Calculated properties

Q: What does r2SCAN meta-GGA give for CuIrLiZn$_3$ (space group P3m1)?
A: The conventional cell volume (6 atoms) is 78.36 Å³ and the volume per atom is 13.06 Å³.

Task: estimate the GGA-PBEsol result for Al$_8$Ga (space group I4/mmm).
Answer: conventional cell volume 292.9 Å³, number of atoms in the cell 18 and volume per atom 16.27 Å³

Task: estimate the r2SCAN+SOC result for tetragonal Pt$_2$Si.
Answer: conventional cell volume (6 atoms) 92.45 Å³

Task: estimate the r2SCAN meta-GGA result for TiNiSi-type NbOsSi.
Answer: conventional cell volume (Z = 4) 178.9 Å³ and volume per atom 14.91 Å³

Task: estimate the GGA-PBEsol result for BiKSTe (space group P2$_1$/m).
Answer: conventional cell volume 247.7 Å³ and number of formula units Z 2

Task: estimate the PET-OMAD-S (machine-learned potential) result for In$_4$P$_3$Sb (space group Pm$\bar{3}$m).
Answer: conventional cell volume 178.9 Å³ and number of formula units Z 1

Task: estimate the r2SCAN meta-GGA result for MgO$_6$TeTi (space group P$\bar{3}$1c).
Answer: conventional cell volume (Z = 2) 201.2 Å³ and volume per atom 11.18 Å³

Task: estimate the r2SCAN+rVV10 result for GdLuSb$_2$ (space group R$\bar{3}$m).
Answer: conventional cell volume (hexagonal axes) 347.3 Å³ and number of formula units Z 3

Task: estimate the r2SCAN meta-GGA result for La3Au5Si2 (space group P-6m2).
Answer: conventional cell volume 1159 Å³ and number of atoms in the cell 50

Task: estimate the vdW-DF-C09 result for AuBi$_8$Pd (space group C222).
Answer: conventional cell volume 571.3 Å³ and number of formula units Z 2

Q: What does r2SCAN meta-GGA give for AuCsGa (space group Cmce)?
A: The conventional cell volume is 787.2 Å³ and the number of atoms in the cell is 24.

Task: estimate the GGA-PBEsol result for IrRh$_2$W (space group Cmcm).
Answer: conventional cell volume 224.1 Å³ and number of atoms in the cell 16

Task: estimate the OFR2 result for Mg$_2$PtSrZn (space group I4mm).
Answer: conventional cell volume (10 atoms) 222.5 Å³

Task: estimate the r2SCAN meta-GGA result for HfOZr$_3$ (space group Pm$\bar{3}$m).
Answer: conventional cell volume 93.20 Å³ and number of atoms in the cell 5

Q: What does r2SCAN+rVV10 give for C$_{10}$H$_8$Br$_2$Cl$_2$CuN$_2$ (space group P2$_1$/c)?
A: The conventional cell volume is 666.0 Å³, the number of formula units Z is 2 and the volume per atom is 13.32 Å³.

Task: estimate the r2SCAN meta-GGA result for O$_6$ScY$_3$ (space group Ia$\bar{3}$).
Answer: conventional cell volume 1131 Å³, number of atoms in the cell 80 and volume per atom 14.14 Å³

Q: What does r2SCAN+rVV10 give for Cs$_4$I$_6$Mg (space group Im$\bar{3}$m)?
A: The conventional cell volume (Z = 2) is 1225 Å³.

Q: What does MACE-MPA-0 (machine-learned potential) give for AlCo$_2$Ta (space group P4/mmm)?
A: The conventional cell volume (Z = 1) is 51.97 Å³.

Q: What does r2SCAN+rVV10 give for BrCaCl (space group Pbca)?
A: The conventional cell volume is 631.4 Å³, the number of atoms in the cell is 24 and the volume per atom is 26.31 Å³.

Q: What does GGA-PBEsol give for MgS$_3$Zn$_2$ (space group P3m1)?
A: The conventional cell volume (6 atoms) is 121.7 Å³.

Q: What does Stillinger-Weber (force field) give for Cd$_3$SeTe$_2$ (space group P3m1)?
A: The conventional cell volume (6 atoms) is 190.8 Å³.

Task: estimate the PET-OMAD-S (machine-learned potential) result for InGa2PSbAs (space group P1).
Answer: conventional cell volume (Z = 1) 151.8 Å³

Q: What does PET-OMAD-S (machine-learned potential) give for Li$_3$PSe$_4$ (space group I$\bar{4}$2m)?
A: The conventional cell volume (Z = 2) is 358.9 Å³.

Task: estimate the r2SCANh result for As$_8$Ga$_{31}$P$_{24}$Sb (space group R3m).
Answer: conventional cell volume (hexagonal axes, 192 atoms) 4022 Å³

Task: estimate the PET-MAD-S 1.6 (machine-learned potential) result for HfIr$_2$NiSi$_4$ (space group Pm).
Answer: conventional cell volume 116.0 Å³ and number of formula units Z 1

Q: What does r2SCAN+rVV10 give for FSb$_2$W (space group P4/nmm)?
A: The conventional cell volume (8 atoms) is 155.9 Å³.

Task: estimate the SevenNet-0 (machine-learned potential) result for Gd$_4$O$_7$Pd (space group C2/m).
Answer: conventional cell volume (Z = 2) 339.3 Å³

Task: estimate the MACE-MPA-0 (machine-learned potential) result for K4NaCl5 (space group I4/m).
Answer: conventional cell volume 619.0 Å³, number of atoms in the cell 20 and volume per atom 30.95 Å³

Q: What does GGA-PBEsol give for Cs3NaTe4 (space group Immm)?
A: The conventional cell volume (16 atoms) is 754.6 Å³.

Q: What does SevenNet-l3i5 (machine-learned potential) give for AgNi$_2$Pd$_6$Sn$_3$ (space group C2/m)?
A: The conventional cell volume (24 atoms) is 388.2 Å³.

Q: What does r2SCAN meta-GGA give for Ba$_2$F$_{10}$Mg$_3$ (space group C2/m)?
A: The conventional cell volume (60 atoms) is 791.4 Å³.

Q: What does MACE-MPA-0 (machine-learned potential) give for Co$_6$TaW (space group P4/mmm)?
A: The conventional cell volume (Z = 1) is 95.63 Å³.